Calculated properties

Formula; Symmetry; Theory; Refractive index at long wavelengths; Electronic permittivity; Refractive index at 589 nm; Birefringence at long wavelengths; Birefringence at 589 nm; Abbe number
Rb2Ag(BF4)F2; P1; r2SCAN shifted to the HSE06 gap; 1.45; 2.11; 1.46; 0.003; 0.003; 76